First-principles data

Within PBEsol, NaZn₂AlTe₄ (space group I4̄2m) is found to have a cell volume V (16 atoms) of 490.9 Å³.
Within LDA, Mg3Zn3P4 (space group P-43m) is found to have a unit cell volume of 187.1 Å³, a number of formula units Z of 1 and a volume per atom of 18.71 Å³.
Within PBEsol, Rb₂NaFeH₆ (space group P3̄m1) is found to have a conventional cell volume (Z = 1) of 167.7 Å³.
Within PET-OMat-S (machine-learned potential), In5AlAs6 (space group Pmm2) is found to have a unit cell volume (Z = 1) of 342.1 Å³.
Within r2SCAN, Y₅Ga₂B₈ (space group P4/mbm) is found to have a volume of the conventional unit cell (30 atoms) of 433.8 Å³ and a volume per atom of 14.46 Å³.
Within r2SCAN, Gd8TaNb7O32 (space group C2) is found to have a volume of the conventional unit cell of 1218 Å³ and a number of formula units Z of 2.
Within r2SCAN+D3(BJ)-ATM, InGa₅P₆ (space group Cm) is found to have a cell volume of 502.0 Å³, a number of atoms in the cell of 24 and a volume per atom of 20.92 Å³.
Within PET-OMat-S+D3(BJ) (machine-learned potential), wurtzite-derived Mg₂SbN₃ is found to have a unit cell volume (24 atoms) of 324.4 Å³.